TlAcW2O8 (space group I-4) | DFT-r2SCAN | unit cell volume (Z = 10) 1961 Å³
AuNb7 (space group P4/mmm) | DFT-PBEsol | unit cell volume (8 atoms) 139.5 Å³
Al2OsFeTa2 (space group Cmcm) | DFT-r2SCAN | cell volume 356.9 Å³ | number of atoms in the cell 24
hcp Ag (space group P63/mmc) | DFT-PBEsol | unit-cell volume 33.39 Å³ | number of atoms in the cell 2
RhNiZr2 (space group P2_1/m) | DFT-r2SCAN | unit-cell volume 138.9 Å³ | number of atoms in the cell 8
NaAg2AsSe4 (space group I-4) | DFT-PBEsol | volume of the unit cell 426.2 Å³ | number of formula units Z 2
Ni10HfCa (space group P6/mmm) | PET-OMat-S (machine-learned potential) | unit cell volume 156.8 Å³ | number of formula units Z 1
MgZrAuAg (space group F-43m) | EAM (force field) | unit cell volume 311.8 Å³ | number of formula units Z 4
Sr3Al2As4 (space group C2/c) | r2SCAN+rVV10 | volume of the conventional unit cell 959.4 Å³ | number of formula units Z 4
In6ZnSiN8 (space group P-42m) | PET-MAD-S 1.6 (machine-learned potential) | unit cell volume (Z = 1) 226.1 Å³ | volume per atom 14.13 Å³
Zn3HgS4 (space group P3m1) | PBEsol+D3(BJ) | unit cell volume 160.4 Å³ | number of formula units Z 1
hexagonal RuZrP | DFT-PBEsol | volume of the conventional unit cell 134.3 Å³ | number of atoms in the cell 9 | volume per atom 14.92 Å³
ZnCu2SiSe2S2 (space group C2) | r2SCAN+rVV10 | volume of the conventional unit cell (Z = 2) 307.5 Å³
BiSb3S8 (space group Cm) | HSE06+D3 | volume of the conventional unit cell 580.7 Å³ | number of formula units Z 2
D022 Al3Hf (space group I4/mmm) | PET-OMAD-S (machine-learned potential) | unit cell volume 135.6 Å³ | number of formula units Z 2
AlZnLiAs2 (space group Fdd2) | r2SCANh | cell volume (Z = 8) 775.6 Å³
ordered Pd4Te0.5S0.5 (space group P-4) | SevenNet-l3i5 (machine-learned potential) | unit cell volume 164.7 Å³ | number of atoms in the cell 10 | volume per atom 16.47 Å³
Pd2Ba5Na (space group Immm) | DFT-r2SCAN | volume of the conventional unit cell 717.0 Å³ | number of formula units Z 2
AuScS2 (space group P3m1) | DFT-PBEsol | unit cell volume 79.61 Å³ | number of formula units Z 1 | volume per atom 19.90 Å³
Li3NiBa2Si2 (space group P3m1) | DFT-PBEsol | volume of the unit cell 173.8 Å³ | number of formula units Z 1
Hf2B3C (space group Imm2) | DFT (LDA) | conventional cell volume 110.9 Å³ | number of formula units Z 2 | volume per atom 9.240 Å³
SnGaZn4Sr2Ge2 (space group Amm2) | vdW-DF-C09 | cell volume (Z = 2) 415.8 Å³
UYCsSe5 (space group Cmcm) | r2SCAN+rVV10 | volume of the unit cell 975.7 Å³ | number of formula units Z 4 | volume per atom 30.49 Å³
In3PtLa (space group I4mm) | DFT-r2SCAN | unit-cell volume 248.5 Å³ | number of formula units Z 2